Calculated properties

r2SCAN gives the (112) surface of orthorhombic Y2Pd (space group Pnma) a WF of 3.33 eV.
PET-OMat-S (machine-learned potential) gives PtCo2Pd (space group P3m1) a c44 of 57.32 GPa, a Poisson's ratio (Voigt–Reuss–Hill average) of 0.324, a polycrystalline longitudinal elastic wave velocity vl of 4.811 km s⁻¹, a speed of sound (shear waves, polycrystal) of 2.453 km s⁻¹ and an elastic Debye temperature θD of 344.1 K.
r2SCAN with HSE06 band edges predicts that Cl on the S site in orthorhombic RhSbS3 (space group Pnma) (site 4c at 0.17 0.25 0.49, in the growth that favours it most) has a ΔHf (EF = E_VBM + Eg/2) of 0.67 eV.
r2SCAN gives orthorhombic Fe8Co3Pt2Ni3 (space group Amm2) (-1.6% biaxial strain in the (100) plane) a theoretical energy gap of 0.00 eV.
HSE06+D3 predicts that triclinic C10H6Se2 (space group P-1) (at 0.5 GPa) has a d_max from Se to its first coordination shell of 1.878 Å and a volume strain εV of -4.393 %.
r2SCAN predicts that a F interstitial in rhombohedral Hf2CN (space group R-3m) has a binding energy for single-F insertion of 0.25 eV, a relaxation volume of one F interstitial of 11.7 Å3 and a change in total magnetic moment of the cell on adding one F atom of 0.00 μB.
r2SCAN gives monoclinic Ag2HgSiSe2S2 (space group C2) a compression modulus of 49 GPa.
HSE06 gives Zn on Si's site next to interstitial Cu in diamond cubic Si (space group Fd-3m) (remark: another spin is within 0.1 eV) a defect magnetic moment μ in the q = +1 state of 2 μB.
r2SCAN predicts that ScAu2Sn (space group Fm-3m) has a mean Bader charge on scandium atoms of 1.65 e, a mean Bader charge on gold atoms of -1.04 e and a mean Bader charge on tin atoms of 0.43 e.
r2SCAN+D3(BJ) predicts that KNa2PO3S (space group Cm) has an effective mass of electrons of 0.43 mₑ.
r2SCAN+U predicts that monoclinic CaVF5 (space group P2_1/c) has a rigidity modulus of 29.2 GPa, an E-modulus of 74.8 GPa, a Poisson coefficient of 0.28, a mass per unit volume of 3.12 g/cm3, a bulk modulus −V(∂P/∂V) of 54.7 GPa and an elastic anisotropy index Aᵁ of 2.7.
r2SCAN gives tetragonal BaZrSnO5 (space group I-4m2) a mass per unit volume of 6.25 g/cm3, a signed distance to the hull of all other phases (positive above) of 52 meV/atom and an energy of cohesion of 6.06 eV atom⁻¹.
r2SCAN gives rhombohedral MgCdO2 (space group R-3m) (at 300 K) a phononic part of the thermal conductivity for heat flow along the crystallographic a axis of 9.1 W/(m K), a b-direction phonon thermal conductivity kph of 9.1 W/(m K) and a κL,c of 8.1 W/(m K).
r2SCAN predicts that monoclinic Y4N2Te2S (space group C2/m) has an average volume per atom of 24.3 A^3/atom.
r2SCAN gives TiV4Cr (space group P4/mmm) an average volume per atom of 14.1 A^3/atom.
r2SCAN predicts that cubic Rh2ZnGe (space group Fm-3m) has a surface energy of the most stable facet and termination of 1.21 J/m2 and a work function of the most stable termination of the lowest-energy surface of 4.92 eV.
RPA+ on r2SCAN's orbitals predicts that Ni migration by the interstitial mechanism in GaSb (zinc-blende, charge 0) has a three-dimensional diffusion barrier of 0.43 eV.
r2SCAN+U predicts that orthorhombic CaLaFeO4 (space group Cmc2_1) has a theoretical direct gap Eg^dir of 2.45 eV.
r2SCAN gives monoclinic Pd3Pt2Zn2 (space group C2/m) a partial DOS of Pd 4d states at EF per eV and Pd atom of 0.66, a partial DOS of Pt 5d states at EF per eV and Pt atom of 0.58 and a partial DOS of Zn 3d states at EF per eV and Zn atom of 0.008.
r2SCAN predicts that AgBiSCl2 (space group Cmcm) has a hull distance of 0.0 meV/atom, an energy of cohesion of 2.90 eV atom⁻¹, a mass per unit volume of 5.73 g/cm3 and a ΔEf with SOC of -0.690 eV atom⁻¹.
r2SCAN predicts that the (001) surface of orthorhombic TaRh2 (space group Pnma) (16.5 Å film) has a density of states within about 0.2 eV of the Fermi energy of 0.494 states/eV per atom.
r2SCAN predicts that orthorhombic LaZnAl (space group Pnma) has an elastic tensor component C11 of 111 GPa, an elastic tensor component C12 of 29.0 GPa, an elastic tensor component C13 of 43.9 GPa, an elastic tensor component C22 of 121 GPa, an elastic tensor component C23 of 26.5 GPa and an elastic tensor component C33 of 73.5 GPa.
r2SCAN predicts that orthorhombic Tl2SnI4 (space group Cmmm) has a r2SCAN band gap before spin-orbit correction of 2.17 eV.
r2SCAN+rVV10 shifted to the HSE06 gap gives monoclinic K2Cu2PaSe4 (space group C2/m) a refractive index (589 nm, nearly ⊥ ab plane) of 2.43, a real part of the refractive index for E ∥ b at 589 nm of 2.67 and a refractive index at 589 nm in a direction 3° from the a axis of 2.74.